First-principles data

r2SCAN+rVV10 run on hexagonal Ti3Al (0001)/orthorhombic ScAlN2 (100) [wurtzite (11-20)] interface finished: shortest distance across the interface = 2.21 angstrom, interface dipole Δ = 0.39 eV
DFT-PBEsol run on Ag2Al7 (P-31m, No. 162), (11-20) facet, 7.6-Å-thick slab finished: E_surf = 1.03 J m-2
r2SCAN+rVV10 shifted to the HSE06 gap run on C12H19NO4 (P21) finished: absorption threshold for vertical transitions at α = 1 μm⁻¹ = 5.43 eV, calculated absorption edge offset above E_g = 0.00 eV, absorption threshold for vertical transitions at α = 10 μm⁻¹ = 5.45 eV, direct absorption coefficient at 589 nm = 0.00 per μm, ideal solar conversion efficiency of a 0.5 micron thick PV cell without phonon-assisted absorption = 0.0 %
DFT-HSE06 run on cubic double perovskite Ba2DyOsO6 (remark: 4f levels left out) finished: calculated direct gap E_g^dir = 2.15 eV